We ran r²SCAN on the PrPaC₂(01-18) surface (R-3m) and found that its work function is 2.24 eV. We ran evGW@r2SCAN on SrCu₂SiS₄ (I-42m) and found that its computed VBM–CBM gap is 2.62 eV. In the lab, SrCu2SiS4 (trigonal) shows a band gap of 3.04 eV. We ran r²SCAN on Gd3YO6 (Cmc21) and found that its density is 7.44 g/cm3. When TiFe₆Al₆ (Immm) is calculated with r²SCAN, the stiffness matrix element C11 is 315 GPa, the stiffness matrix element C12 is 29.5 GPa, the stiffness matrix element C13 is 76.2 GPa, the stiffness matrix element C22 is 323 GPa, the stiffness matrix element C23 is 28.5 GPa and the stiffness matrix element C33 is 318 GPa. We ran r²SCAN on Y₂PdAl (P4/mmm) and found that its heat of formation is -0.66 eV/atom. We ran DD-RSH-CAM with spin-orbit coupling on beta-TeO₃ and found that its computed energy by which the lowest direct gap exceeds the band gap with the DD-RSH-CAM functional is 0.02 eV. When Ti₆AuIn (Pm-3) is calculated with r²SCAN (remark: metallic, and in good metals electrons carry most of the heat), the Pugh's ductility index (B/G) is 1.74, the longitudinal acoustic velocity is 5.53 km s⁻¹, the transverse speed of sound is 3.15 km s⁻¹, the average sound speed v_avg is 3.50 km s⁻¹, the Debye temperature (ΘD) is 404 K and the minimum lattice thermal conductivity κ_min is 0.99 W/mK. We ran r²SCAN on D019 Fe₃Ga (P6₃/mmc) and found that its lowest formation energy of an AB + BA antisite defect pair is 1.12 eV. We ran r2SCAN+rVV10 on BaMg₅Sb₄ (P-3m1) (at 300 K) and found that its frequency at which the normalised accumulated lattice thermal conductivity reaches 50% is 52 1/cm and its frequency at which the normalised accumulated lattice thermal conductivity reaches 90% is 102 1/cm. We ran r2SCAN+rVV10 on the (001) surface of NiVO4 (C2/m) (6.0 Å film) and found that its surface EA is 6.97 eV. We ran r²SCAN on Sc₄NbOs₄Rh (P4/m) and found that its incompressibility is 189 GPa. We ran r²SCAN on Mg2HfPt9 (P4/mmm) and found that its computed VBM–CBM gap is 0.00 eV. We ran DD-RSH-CAM on a F atom occupying a Se lattice site (FSe) in ZnSe and found that its E(+1/-1) - E_VBM is 2.50 eV and its E_CBM - E(+1/-1) is 0.55 eV. We ran r2SCAN + SOC on conduction electrons in 4H-SnSe₂ (P6₃mc) (remark: The undoped crystal's own electrons and holes change the coefficient by 10 μV/K or more up to 10¹⁸ per cm³ at 600 K and up to 10¹⁹ at 900 K, and the second set's often at heavier doping and lower temperature too. Those values hang on the gap, and on giving electrons and holes the same relaxation time. r2SCAN usually makes a gap too narrow. HSE06 gives these bands a gap of 1.03 eV) and found that its thermopower at 900 K for a doping level of 1e+18 cm⁻³ is -349 uV/K, its thermopower at 900 K for a doping level of 1e+19 cm⁻³ is -378 uV/K, its thermopower at 900 K for a doping level of 1e+20 cm⁻³ is -217 uV/K and its thermopower at 900 K for a doping level of 1e+21 cm⁻³ is -85 uV/K. We ran r2SCAN+rVV10 on PtGeSe₄ (C2/m) and found that its F_vib including zero-point energy at 50 K is 30 meV per atom, its F_vib including zero-point energy at 100 K is 26 meV per atom, its F_vib including zero-point energy at 200 K is 7 meV per atom, its F_vib including zero-point energy at 298 K is -23 meV per atom, its F_vib including zero-point energy at 600 K is -157 meV per atom and its F_vib including zero-point energy at 1000 K is -395 meV per atom. We ran r2SCAN+U on BiMg₂FeO₆ (R3) and found that its average Bader volume of Bi is 12.8 Å^3, its average Bader volume of Mg is 4.7 Å^3, its average Bader volume of Fe is 8.0 Å^3 and its average Bader volume of O is 13.5 Å^3.